Ag5Se2F2 [C2/m]; r2SCAN; free-carrier plasma energy without interband screening: 1.66 eV; lowest bare plasma energy over all polarisations: 1.24 eV; lowest plasmon frequency: 1.38 eV; above-plasmon transparency window width: 0.01 eV; solar-weighted absorptance of an optically thick sample: 74 %; fraction of daylight transmitted by a 10-nm-thick film: 74 %
orthorhombic Fe₂PdPt₃ [Fddd]; r2SCAN; distance between the nearest iron and platinum atoms: 2.69 angstrom; distance between the nearest palladium and platinum atoms: 2.70 angstrom
monoclinic Hf₄Cu₂Zn₅ [P2/m]; r2SCAN; ρλ figure of merit along the worst transport axis: 28.0 ×10⁻¹⁶ Ω m²
(101̄0)-oriented hexagonal La₃CoGaS₇ surface [P6₃], outermost layer half a layer of Co, subsurface S, S, LaS, LaS, GaS, La, S, S, S, S, La, GaS, LaS, LaS, S, S and 2 Co; r2SCAN; vertical relaxation of surface cobalt (negative towards the centre of the slab): -0.80 angstrom
Dy6SeO12 [R-3]; r2SCAN; energy spacing of the two uppermost valence bands: 0.00 eV
Ba2CaIn2O6 [I4/mmm], electrons; r2SCAN with spin–orbit coupling; 900 K Seebeck coefficient when doped to 1e+18 carriers per cubic centimeter: -520 μV K⁻¹; 900 K Seebeck coefficient when doped to 1e+19 carriers per cubic centimeter: -324 μV K⁻¹; 900 K Seebeck coefficient when doped to 1e+20 carriers per cubic centimeter: -147 μV K⁻¹
monoclinic Li₄SeO₅ [C2/c], point defect Mg(Li), site 8f at 0.2 0.34 0.15; HSE06 (remark: further charges may be stable); (+/−) transition level above the valence band: 3.60 eV; (+/−) transition level below the conduction band: 1.21 eV
CuAl(101̄) covered by Ni₃B(011); r2SCAN+rVV10; work of separation: 4.45 J/m²; shortest interatomic distance across the interface: 2.10 angstrom; Φ(Ni₃B) − Φ(CuAl): 0.30 eV
trigonal Rh₂Al₃ [P3̄m1]; r2SCAN+SOC (remark: doubtful: it includes the strain energy of another functional's geometry); E_form: -0.88 eV atom⁻¹
orthorhombic BiCl₂F [Immm]; r2SCAN shifted to the HSE06 gap with spin–orbit coupling; absorption threshold for vertical transitions at α = 1 μm⁻¹: 3.19 eV; calculated absorption onset energy minus bandgap: 0.39 eV; absorption threshold for vertical transitions at α = 10 μm⁻¹: 3.40 eV; α_dir(589 nm): 0.00 per μm; photovoltaic efficiency limit of a 0.5 μm film from direct optical transitions: 2.4 %
orthorhombic Ba₈RhPt₂Sn [Cmmm]; r2SCAN; V/N: 46.3 Å^3/atom
monoclinic YCuSe₂ [C2/m], point defect Vac(Cu), in the growth that favours it most; r2SCAN with HSE06 band edges; formation energy E_f of the defect with charge 0 for a Fermi level at the top of the valence band: 0.81 eV; formation energy E_f of the defect with charge -1 for a Fermi level at the top of the valence band: 0.85 eV
orthorhombic LiSbO₃ [Pnna], at 300 K; r2SCAN; median heat-carrier MFP: 31 nm; median group speed of heat-conducting phonon modes: 3.3 km s⁻¹; median phonon scattering time for heat-carrying modes: 8.0 ps
NaMgLaTeO6 [P21/m], Nb substituting for Te, 1 in 4; SCAN; total magnetic moment per cell: 1 Bohr magnetons; largest atomic spin magnetic moment: 0.174 Bohr magnetons
CaMoMnP2 [I-4m2]; PBEsol; V/N: 16.1 Å^3/atom
triclinic Ag₃Zr₂F₁₄ [P1̄]; r2SCAN; F_vib(50 K): 46 meV per atom; F_vib(100 K): 43 meV per atom; F_vib(200 K): 27 meV per atom; F_vib(298 K): 2 meV per atom; F_vib(600 K): -114 meV per atom; F_vib(1000 K): -325 meV per atom